{"compound": "Ga2 In5 Mg5", "space_group": "C2/m", "method": "r2SCAN", "optical dielectric constant (real part, 633 nm)": -37, "imaginary part of the dielectric function at 633 nm": 20}
{"compound": "In3 Sc5 Zn1", "space_group": "P63/mcm", "method": "r2SCAN", "D(E_F) [per eV per atom]": 0.78}
{"compound": "Cu2CrInO4", "space_group": "C2/m", "method": "PBEsol+SOC", "remark": "not the ground state", "net spin moment [Bohr magnetons per atom]": 0.00}
{"compound": "Mg30 Mn1 O32 Sr1", "space_group": "P4/mmm", "method": "r2SCAN+U", "magnetisation μ_0M [T]": 0.094}
{"compound": "Na4TeO5", "space_group": "P-1", "method": "r2SCAN", "effective mass of electrons [mₑ]": 0.48}
{"compound": "As2 Hf1 Sb2 Zr3", "space_group": "P3m1", "method": "AM05", "mean density of states in a window of roughly ±0.4 eV centred on E_F [states/eV per atom]": 0.324}
{"compound": "Al2 O3", "space_group": "Cmc21", "system": "temperature: 300", "lab value": "Al2 O3 (corundum, R-3c): thermal conductivity = 0.33 W/(cm K) (along c, 298 K)", "method": "HSE06", "lattice part of the thermal conductivity parallel to c at 300 K (Boltzmann transport theory, HSE06 hybrid DFT) [W m⁻¹ K⁻¹]": 37.37}
{"compound": "In1 La4 Sn3", "space_group": "Pmm2", "method": "r2SCAN", "indium 5p occupation number per atom": 2.1, "occupied In 5p band center relative to the Fermi level [eV]": -1.61, "tin 5s occupation number per atom": 1.3, "occupied Sn 5s band center relative to the Fermi level [eV]": -7.31, "tin 5p occupation number per atom": 2.8, "occupied Sn 5p band center relative to the Fermi level [eV]": -2.05}
{"compound": "Ag1 La1", "space_group": "Cmcm", "method": "r2SCAN", "L* (CIELAB colour)": 79, "color coordinate a*": 3, "CIELAB yellow-blue coordinate b*": 10, "colour coordinate C* (CIELAB)": 11}
{"compound": "As2 Fr4 Zn1", "space_group": "R-3m", "method": "r2SCAN+D3(BJ)", "V/N [Å³/atom]": 46.9}
{"compound": "Mg2CoIrAs2", "space_group": "Ibam", "method": "r2SCAN", "V/N [Å³/atom]": 16.3}
{"compound": "Cu2 S4 Sn1 Zn1", "space_group": "P-42c", "system": "electrons in the conduction band", "method": "HSE06 + SOC", "max. power factor/τ (T = 300 K) [×10¹⁰ W/(m K² s)]": 3.2, "max. power factor/τ (T = 600 K) [×10¹⁰ W/(m K² s)]": 11, "max. power factor/τ (T = 900 K) [×10¹⁰ W/(m K² s)]": 21}
{"compound": "Ba1 Ir1 Sn3", "space_group": "I4mm", "method": "r2SCAN", "mean ε2 over 800–2500 nm (interband only, no Drude term)": 35}
{"compound": "Ba2 Hf1 S2 Se2", "space_group": "I4/mmm", "system": "substitutional N on the S site (NS), at the chemical potential limit most favorable to the defect", "method": "r2SCAN+rVV10 with HSE06 band edges", "remark": "further charges may be stable", "formation energy for E_F in the middle of the band gap [eV]": 1.81}
{"compound": "As4 Cd1 Ga2 Sn1", "space_group": "I-42m", "system": "electrons in the conduction band", "method": "r2SCAN + SOC", "remark": "The undoped crystal's own electrons and holes change the coefficient by 10 μV/K or more up to 10¹⁸ per cm³ at 600 K and up to 10¹⁸ at 900 K, and the second set's often at heavier doping and lower temperature too. Those values hang on the gap, and on giving electrons and holes the same relaxation time. r2SCAN usually makes a gap too narrow. HSE06 gives these bands a gap of 0.57 eV", "600 K Seebeck coefficient when doped to 1e+18 carriers per cubic centimeter [μV/K]": -151, "600 K Seebeck coefficient when doped to 1e+19 carriers per cubic centimeter [μV/K]": -71}
{"compound": "Ba2(TeO2)(TeO3)", "space_group": "Pm", "method": "r2SCAN", "remark": "signs depend on the cell's orientation", "piezoelectric coefficient e31 [C/m²]": 0.08, "piezoelectric coefficient e32 [C/m²]": 0.15, "piezoelectric coefficient e33 [C/m²]": 0.19, "piezoelectric coefficient e35 [C/m²]": -0.04}